First-principles data

formula; symmetry; theory; result
tetragonal Al₂PdNi₉; No. 123; r2SCAN + spin-orbit coupling; local orbital moment on Pd for spin quantisation along the a axis 0.034 μB
tetragonal RhCr₃V₄; No. 123; r2SCAN + spin-orbit coupling; "orbital moment per V atom (M ∥ c) -0.017 μB; local orbital moment on V for spin quantisation along the a axis -0.018 μB"
tetragonal AuPt₂Cr; No. 123; r2SCAN + spin-orbit coupling; "orbital moment per Pt atom (M ∥ c) 0.057 μB; orbital moment per Au atom (M ∥ c) 0.005 μB; local orbital moment on Cr for spin quantisation along the a axis 0.110 μB; local orbital moment on Pt for spin quantisation along the a axis 0.076 μB; local orbital moment on Au for spin quantisation along the a axis 0.003 μB"
orthorhombic VNa₂Br₄; No. 65; r2SCAN + spin-orbit coupling; "local orbital moment on V for spin quantisation along the a axis -0.006 μB; orbital moment per V atom (M ∥ c) -0.007 μB"
PdVS2; R-3m; r2SCAN + spin-orbit coupling; "local orbital moment on Pd for spin quantisation along the a axis 0.003 μB; local orbital moment on V for spin quantisation along the a axis -0.008 μB"
Ni14IrCu; Amm2; r2SCAN + spin-orbit coupling; m_orb(Cu) for M ∥ b 0.006 μB
tetragonal Pt₉Rh₂Ru; No. 123; r2SCAN + spin-orbit coupling; "local orbital moment on Ru for spin quantisation along the a axis 0.086 μB; local orbital moment on Rh for spin quantisation along the a axis 0.011 μB; orbital moment per Ru atom (M ∥ c) 0.092 μB; orbital moment per Rh atom (M ∥ c) 0.010 μB"
trigonal IrPtZnO₆; No. 163; r2SCAN + spin-orbit coupling; m_orb(Pt) for M ∥ [120] 0.050 μB
B20 MnSi; P213; r2SCAN + spin-orbit coupling; local orbital moment on Mn for spin quantisation along the a axis 0.020 μB
tetragonal CoMnCaGe₂; No. 119; r2SCAN + spin-orbit coupling; "orbital moment per Co atom (M ∥ c) 0.066 μB; local orbital moment on Co for spin quantisation along the a axis 0.059 μB"
Fe6CoGe; P4/mmm; r2SCAN + spin-orbit coupling; "orbital moment per Co atom (M ∥ c) 0.067 μB; local orbital moment on Co for spin quantisation along the a axis 0.070 μB"
cubic Mn₂CuSe₂S₂; No. 216; r2SCAN + spin-orbit coupling; "local orbital moment on Mn for spin quantisation along the a axis 0.008 μB; local orbital moment on Se for spin quantisation along the a axis 0.011 μB"
Zr2CrPt; P4/mmm; r2SCAN + spin-orbit coupling; "orbital moment per Zr atom (M ∥ c) -0.003 μB; orbital moment per Cr atom (M ∥ c) -0.014 μB; orbital moment per Pt atom (M ∥ c) -0.003 μB"
tetragonal CoMoTaTi; No. 99; r2SCAN + spin-orbit coupling; "orbital moment per Mo atom (M ∥ c) 0.006 μB; orbital moment per Co atom (M ∥ c) 0.068 μB"
Rb2TcBr6; Fm-3m; r2SCAN + spin-orbit coupling; "orbital moment per Br atom (M ∥ c) 0.002 μB; local orbital moment on Br for spin quantisation along the a axis 0.002 μB"
tetragonal MnNb₄Si; No. 124; r2SCAN + spin-orbit coupling; "orbital moment per Nb atom (M ∥ c) -0.002 μB; local orbital moment on Nb for spin quantisation along the a axis -0.002 μB"
monoclinic TcRb₂I₂Br₄; No. 12; r2SCAN + spin-orbit coupling; "mL(Br) with the spin axis along [−0.06 0 1] 0.003 μB; m_orb(Br) for M ∥ b 0.003 μB"
Sc2V2Ge2N; I4/mmm; r2SCAN + spin-orbit coupling; "m_orb(V) for M ∥ [1 1̄ 0] -0.020 μB; m_orb(V) for M ∥ [110] -0.020 μB"
trigonal SnFe₈Nb₃; No. 156; r2SCAN + spin-orbit coupling; orbital moment per Sn atom (M ∥ c) 0.003 μB
CrFeNi2; P4/mmm; r2SCAN + spin-orbit coupling; "orbital moment per Ni atom (M ∥ c) 0.013 μB; local orbital moment on Ni for spin quantisation along the a axis 0.015 μB"
hexagonal Cu₆PdNi₂; No. 187; r2SCAN + spin-orbit coupling; local orbital moment on Ni for spin quantisation along the a axis 0.032 μB
tetragonal Ir₄MnCa₂Si₃; No. 115; r2SCAN + spin-orbit coupling; orbital moment per Mn atom (M ∥ c) 0.028 μB
Fe4RuIr3; I4/mmm; r2SCAN + spin-orbit coupling; "orbital moment per Fe atom (M ∥ c) 0.069 μB; local orbital moment on Fe for spin quantisation along the a axis 0.070 μB"
rhombohedral VBSe₃; No. 148; r2SCAN + spin-orbit coupling; "orbital moment per V atom (M ∥ c) -0.036 μB; orbital moment per Se atom (M ∥ c) 0.004 μB; local orbital moment on V for spin quantisation along the a axis -0.024 μB"
rhombohedral VCr₂AlS₆; No. 146; r2SCAN + spin-orbit coupling; "orbital moment per V atom (M ∥ c) -0.019 μB; local orbital moment on V for spin quantisation along the a axis -0.028 μB"
triclinic C₁₀H₁₀CuN₂O₄; No. 2; r2SCAN + spin-orbit coupling; "mL(Cu) with the spin axis along [1 0.39 0.59] 0.025 μB; mL(Cu) with the spin axis along [−0.51 1 0.15] 0.025 μB"
monoclinic ZnBiAg₂F₈; No. 10; r2SCAN + spin-orbit coupling; "m_orb(Ag) for M ∥ b 0.042 μB; mL(Ag) with the spin axis along [0.19 0 1] 0.058 μB"
Ta2WFe; P4/mmm; r2SCAN + spin-orbit coupling; "orbital moment per Fe atom (M ∥ c) 0.104 μB; local orbital moment on Fe for spin quantisation along the a axis 0.092 μB"
K2CuF8; C2/m; r2SCAN + spin-orbit coupling; "mL(Cu) with the spin axis along [0.53 0 1] 0.008 μB; m_orb(Cu) for M ∥ [3 0 2̄] 0.039 μB"
cubic PdNi₄Y; No. 216; r2SCAN + spin-orbit coupling; "local orbital moment on Y for spin quantisation along the a axis -0.003 μB; local orbital moment on Ni for spin quantisation along the a axis 0.045 μB; local orbital moment on Pd for spin quantisation along the a axis 0.017 μB"
monoclinic RuNiLi₄O₆; No. 5; r2SCAN + spin-orbit coupling; "mL(Ni) with the spin axis along [0.51 0 1] 0.048 μB; mL(Ru) with the spin axis along [0.51 0 1] -0.016 μB; m_orb(Ni) for M ∥ b 0.051 μB; m_orb(Ru) for M ∥ b -0.013 μB"
CsCl-type HgMn; -; r2SCAN + spin-orbit coupling; local orbital moment on Mn for spin quantisation along the a axis -0.024 μB